| Formula | Space group | Case | Functional | Remark | Result |
|---|---|---|---|---|---|
| InGa3N4 | Cm, No. 8 | mobile electrons | r2SCAN with spin–orbit coupling | - | peak thermoelectric power factor per relaxation time at room temperature 1.5 ×10¹⁰ W/(m K² s); peak thermoelectric power factor per relaxation time at 600 K 4.1 ×10¹⁰ W/(m K² s); peak thermoelectric power factor per relaxation time at 900 K 7.4 ×10¹⁰ W/(m K² s) |
| InAlSb2 | R3m, No. 160 | mobile electrons | r2SCAN with spin–orbit coupling | The undoped crystal's own electrons and holes change the coefficient by 10 μV/K or more up to 10¹⁸ per cm³ at 900 K, and the second set's often at heavier doping and lower temperature too. Those values hang on the gap, and on giving electrons and holes the same relaxation time. r2SCAN usually makes a gap too narrow. HSE06 gives these bands a gap of 0.91 eV | peak thermoelectric power factor per relaxation time at room temperature 9.8 ×10¹⁰ W/(m K² s); peak thermoelectric power factor per relaxation time at 600 K 40 ×10¹⁰ W/(m K² s); peak thermoelectric power factor per relaxation time at 900 K 89 ×10¹⁰ W/(m K² s) |
| Cu2CdSiTe2S2 | Fmm2 | electrons | HSE06 with spin–orbit coupling | - | peak τ-scaled power factor σS²/τ at room temperature under the constraint abs(S) ≥ 100 μV K⁻¹ 3.6 ×10¹⁰ W/(m K² s) |
| MgIn2Te4 | I-4 | electrons | r2SCAN with spin–orbit coupling | - | peak τ-scaled power factor σS²/τ at room temperature under the constraint abs(S) ≥ 100 μV K⁻¹ 9.0 ×10¹⁰ W/(m K² s) |
| Bi3O4F | R-3m, No. 166 | mobile electrons | HSE06 with spin–orbit coupling | - | peak thermoelectric power factor per relaxation time at room temperature 33 ×10¹⁰ W/(m K² s); peak thermoelectric power factor per relaxation time at 600 K 63 ×10¹⁰ W/(m K² s); peak thermoelectric power factor per relaxation time at 900 K 80 ×10¹⁰ W/(m K² s) |
| Sr3GeS4 | Pmn2_1, No. 31 | mobile electrons | HSE06 with spin–orbit coupling | - | peak thermoelectric power factor per relaxation time at room temperature 9.4 ×10¹⁰ W/(m K² s); peak thermoelectric power factor per relaxation time at 600 K 27 ×10¹⁰ W/(m K² s); peak thermoelectric power factor per relaxation time at 900 K 53 ×10¹⁰ W/(m K² s) |
| anti-ReO3 copper nitride | - | mobile electrons | r2SCAN with spin–orbit coupling | The undoped crystal's own electrons and holes change the coefficient by 10 μV/K or more up to 10¹⁸ per cm³ at 300 K, up to 10¹⁹ at 600 K and up to 10²⁰ at 900 K, and the second set's often at heavier doping and lower temperature too. Those values hang on the gap, and on giving electrons and holes the same relaxation time. r2SCAN usually makes a gap too narrow. HSE06 gives these bands a gap of 0.76 eV | peak thermoelectric power factor per relaxation time at room temperature 12 ×10¹⁰ W/(m K² s); peak thermoelectric power factor per relaxation time at 600 K 33 ×10¹⁰ W/(m K² s); peak thermoelectric power factor per relaxation time at 900 K 58 ×10¹⁰ W/(m K² s) |
| SnTe | R3m | electrons | r2SCAN with spin–orbit coupling | The undoped crystal's own electrons and holes change the coefficient by 10 μV/K or more up to 10¹⁸ per cm³ at 300 K, up to 10¹⁹ at 600 K and up to 10²⁰ at 900 K, and the second set's often at heavier doping and lower temperature too. Those values, of which some even have their sign reversed, hang on the gap, and on giving electrons and holes the same relaxation time. r2SCAN usually makes a gap too narrow. HSE06 gives these bands a gap of 0.23 eV | peak thermoelectric power factor per relaxation time at room temperature 40 ×10¹⁰ W/(m K² s); peak thermoelectric power factor per relaxation time at 600 K 150 ×10¹⁰ W/(m K² s); peak thermoelectric power factor per relaxation time at 900 K 300 ×10¹⁰ W/(m K² s) |
| Zr2Pt2AlSb | I-42d, No. 122 | mobile electrons | r2SCAN with spin–orbit coupling | The undoped crystal's own electrons and holes change the coefficient by 10 μV/K or more up to 10¹⁸ per cm³ at 900 K, and the second set's often at heavier doping and lower temperature too. Those values hang on the gap, and on giving electrons and holes the same relaxation time. HSE06 gives these bands a gap of 1.33 eV | peak thermoelectric power factor per relaxation time at room temperature 13 ×10¹⁰ W/(m K² s); peak thermoelectric power factor per relaxation time at 600 K 31 ×10¹⁰ W/(m K² s); peak thermoelectric power factor per relaxation time at 900 K 53 ×10¹⁰ W/(m K² s) |
| MgHfPd2Bi2 | I-42d, No. 122 | holes | HSE06 with spin–orbit coupling | - | peak thermoelectric power factor per relaxation time at room temperature 4.1 ×10¹⁰ W/(m K² s); peak thermoelectric power factor per relaxation time at 600 K 12 ×10¹⁰ W/(m K² s); peak thermoelectric power factor per relaxation time at 900 K 27 ×10¹⁰ W/(m K² s) |
| Sr3Sc(BO3)3 | R-3, No. 148 | mobile electrons | r2SCAN with spin–orbit coupling | The electrons are so heavy that they may hop rather than move in bands, which the calculation assumes | peak thermoelectric power factor per relaxation time at room temperature 6.0 ×10¹⁰ W/(m K² s); peak thermoelectric power factor per relaxation time at 600 K 6.2 ×10¹⁰ W/(m K² s); peak thermoelectric power factor per relaxation time at 900 K 5.3 ×10¹⁰ W/(m K² s) |
| beta-tungsten diphosphide | - | mobile electrons | r2SCAN with spin–orbit coupling | The undoped crystal's own electrons and holes change the coefficient by 10 μV/K or more up to 10²¹ per cm³ at 300 K, up to 10²¹ at 600 K and up to 10²¹ at 900 K, and the second set's often at heavier doping and lower temperature too. Those values, of which some even have their sign reversed, hang on the overlap, and on giving electrons and holes the same relaxation time. r2SCAN can close a real gap. HSE06 gives these bands no gap | peak thermoelectric power factor per relaxation time at 600 K 0.043 ×10¹⁰ W/(m K² s); peak thermoelectric power factor per relaxation time at 900 K 0.52 ×10¹⁰ W/(m K² s) |
| alpha-Na2PtO3 | C2/c, No. 15 | holes | r2SCAN with spin–orbit coupling | - | peak thermoelectric power factor per relaxation time at room temperature 22 ×10¹⁰ W/(m K² s); peak thermoelectric power factor per relaxation time at 600 K 29 ×10¹⁰ W/(m K² s); peak thermoelectric power factor per relaxation time at 900 K 27 ×10¹⁰ W/(m K² s) |
| AgAlSiTe4 | I-4, No. 82 | mobile electrons | r2SCAN with spin–orbit coupling | - | peak τ-scaled power factor σS²/τ at 600 K under the constraint abs(S) ≥ 100 μV K⁻¹ 7.7 ×10¹⁰ W/(m K² s); peak τ-scaled power factor σS²/τ at 900 K under the constraint abs(S) ≥ 100 μV K⁻¹ 15 ×10¹⁰ W/(m K² s) |
| brenkite (Ca2(CO3)F2) | - | mobile electrons | r2SCAN with spin–orbit coupling | - | peak thermoelectric power factor per relaxation time at room temperature 13 ×10¹⁰ W/(m K² s); peak thermoelectric power factor per relaxation time at 600 K 24 ×10¹⁰ W/(m K² s); peak thermoelectric power factor per relaxation time at 900 K 28 ×10¹⁰ W/(m K² s) |
| Na6WP4 | P6_3mc, No. 186 | holes | HSE06 with spin–orbit coupling | - | peak thermoelectric power factor per relaxation time at room temperature 17 ×10¹⁰ W/(m K² s); peak thermoelectric power factor per relaxation time at 600 K 24 ×10¹⁰ W/(m K² s); peak thermoelectric power factor per relaxation time at 900 K 31 ×10¹⁰ W/(m K² s) |